crystal	symmetry	case	theory	result	observed
Pt2Mo-type MoNi2	-	ε_biax = -4.5% in the (001) plane	PBEsol+DMFT	electronic heat capacity coefficient γ 4.818 mJ/(mol K²)	-
orthorhombic VMnGa5	Cmmm	-	PBEsol, quasi-harmonic to first order, at constant pressure, with the electrons' part, if any	heat capacity at constant pressure at 300 K by PBEsol 170.1 J/(mol K)	-
Mn3Ni4Ge4	Immm	-	r²SCAN	energy above hull 65 meV/atom; cohesive energy 4.24 eV/atom; states at Fermi level 0.44 per eV per atom; unenhanced Sommerfeld coefficient 11.6 mJ/(mol K²); density 7.59 g/cm³	-
zincblende indium monophosphide (InP)	F-43m	-	r²SCAN+rVV10, harmonic, at constant volume	harmonic heat capacity at 298 K by r2SCAN 45.0 J/(mol K)	heat capacity = 45.4 J/(mol K) (cubic, 300 K)
tetragonal Sc2MnFe5B2	P4/mbm	-	r²SCAN	energy above hull 165 meV/atom; cohesive energy 4.86 eV/atom; states at Fermi level 0.42 per eV per atom; unenhanced Sommerfeld coefficient 9.9 mJ/(mol K²); density 6.18 g/cm³	-
tetragonal Sc2TiRh5Si2	P4/mbm	-	r²SCAN	energy above hull 26 meV/atom; cohesive energy 5.95 eV/atom; states at Fermi level 0.40 per eV per atom; unenhanced Sommerfeld coefficient 9.5 mJ/(mol K²); density 7.77 g/cm³	-
rhombohedral RbScO2	R-3m	-	r²SCAN	isochoric heat capacity (50 K) 14.8 J/(mol K); isochoric heat capacity (100 K) 38.4 J/(mol K); isochoric heat capacity (200 K) 70.0 J/(mol K); isochoric heat capacity (298 K) 83.6 J/(mol K); isochoric heat capacity (600 K) 95.2 J/(mol K); isochoric heat capacity (1000 K) 98.0 J/(mol K)	-
monoclinic RbBeI3	C2/m	-	r²SCAN+rVV10	isochoric heat capacity (50 K) 74.5 J/(mol K); isochoric heat capacity (100 K) 94.5 J/(mol K); isochoric heat capacity (200 K) 110.0 J/(mol K); isochoric heat capacity (298 K) 116.5 J/(mol K); isochoric heat capacity (600 K) 122.5 J/(mol K); isochoric heat capacity (1000 K) 124.0 J/(mol K)	-